We ran r2SCAN meta-GGA on S5 Sm2 Zr1 (Pnma) (T = 600 K) and found that its frequency below which heat is carried (50%) is 46 cm-1 and its frequency below which heat is carried (90%) is 125 cm-1.

We ran r2SCAN meta-GGA on Al1 Cu1 Ge1 Se4 (I-4) (T = 600 K) and found that its frequency below which heat is carried (50%) is 39 cm-1 and its frequency below which heat is carried (90%) is 61 cm-1.

When Al1 C1 N1 Si1 (P3m1) (T = 600 K) is calculated with r2SCAN meta-GGA, the frequency below which heat is carried (50%) is 179 cm-1 and the frequency below which heat is carried (90%) is 387 cm-1.

When Ag3 S1 Se3 Ta1 (R3m) (T = 300 K) is calculated with r2SCAN+rVV10, the frequency below which heat is carried (50%) is 20 cm-1 and the frequency below which heat is carried (90%) is 45 cm-1.

When Mg2Pb (Fm-3m) (at 300 K) is calculated with r2SCAN meta-GGA, the frequency below which heat is carried (50%) is 52 cm-1 and the frequency below which heat is carried (90%) is 176 cm-1.

We ran r2SCAN+rVV10 on Ba4 In2 S5 Te2 (P4/mbm) (T = 300 K) and found that its frequency below which heat is carried (50%) is 34 cm-1 and its frequency below which heat is carried (90%) is 84 cm-1.

We ran r2SCAN meta-GGA on pyrite-type SiN2 (T = 300 K) and found that its frequency below which heat is carried (50%) is 261 cm-1 and its frequency below which heat is carried (90%) is 545 cm-1.

When Ba1 Bi2 Sr2 (P-3m1) (T = 600 K) is calculated with r2SCAN+rVV10, the frequency below which heat is carried (50%) is 26 cm-1 and the frequency below which heat is carried (90%) is 56 cm-1.

When InOBr (Pmmn) (at 600 K) is calculated with r2SCAN+rVV10, the frequency below which heat is carried (50%) is 64 cm-1 and the frequency below which heat is carried (90%) is 350 cm-1.

When Ba4CaTe5 (R-3m) (at 300 K) is calculated with r2SCAN+rVV10, the frequency below which heat is carried (50%) is 48 cm-1 and the frequency below which heat is carried (90%) is 86 cm-1.

We ran r2SCAN meta-GGA on Al1 In1 Mn1 S4 (I-4) (T = 600 K) and found that its frequency below which heat is carried (50%) is 37 cm-1 and its frequency below which heat is carried (90%) is 83 cm-1.

When CaBiO3 (R3) (at 600 K) is calculated with r2SCAN meta-GGA, the frequency below which heat is carried (50%) is 42 cm-1 and the frequency below which heat is carried (90%) is 159 cm-1.

When Mg6 Mn1 Se8 (Fm-3m) (T = 300 K) is calculated with r2SCAN meta-GGA, the frequency below which heat is carried (50%) is 56 cm-1 and the frequency below which heat is carried (90%) is 147 cm-1.

We ran r2SCAN meta-GGA on Cu2O (Pn-3m) (at 300 K) and found that its frequency below which heat is carried (50%) is 143 cm-1 and its frequency below which heat is carried (90%) is 311 cm-1.

We ran r2SCAN meta-GGA on wurtz-kesterite Ag2FeSiS4 (T = 300 K) and found that its frequency below which heat is carried (50%) is 23 cm-1 and its frequency below which heat is carried (90%) is 116 cm-1.

When chromium sulfide bromide (Pmmn) (T = 300 K) is calculated with r2SCAN+rVV10, the frequency below which heat is carried (50%) is 84 cm-1 and the frequency below which heat is carried (90%) is 201 cm-1.

When F6 Ge1 Ni1 (P-31c) (T = 300 K) is calculated with r2SCAN+U, the frequency below which heat is carried (50%) is 64 cm-1 and the frequency below which heat is carried (90%) is 158 cm-1.

When Bi1 Co3 Mg1 O8 (R-3m) (T = 600 K) is calculated with r2SCAN+U, the frequency below which heat is carried (50%) is 86 cm-1 and the frequency below which heat is carried (90%) is 260 cm-1.

We ran r2SCAN meta-GGA on Cu2MgSnSe4 (I-42m) (at 300 K) and found that its frequency below which heat is carried (50%) is 24 cm-1 and its frequency below which heat is carried (90%) is 64 cm-1.

When Ba3 Mo1 O9 Ta2 (P-3m1) (T = 300 K) is calculated with r2SCAN+U, the frequency below which heat is carried (50%) is 71 cm-1 and the frequency below which heat is carried (90%) is 265 cm-1.

When Cs1 In7 S9 (Pmmn) (T = 300 K) is calculated with r2SCAN+rVV10, the frequency below which heat is carried (50%) is 41 cm-1 and the frequency below which heat is carried (90%) is 125 cm-1.

We ran r2SCAN meta-GGA on ZnCrN2 (Pna21) (at 300 K) and found that its frequency below which heat is carried (50%) is 66 cm-1 and its frequency below which heat is carried (90%) is 114 cm-1.

We ran r2SCAN meta-GGA on holmium orthovanadate (I41/amd) (T = 600 K) and found that its frequency below which heat is carried (50%) is 66 cm-1 and its frequency below which heat is carried (90%) is 282 cm-1.

We ran r2SCAN+U on Ga1 La2 Mn1 O6 (P21/c) (T = 600 K) and found that its frequency below which heat is carried (50%) is 55 cm-1 and its frequency below which heat is carried (90%) is 342 cm-1.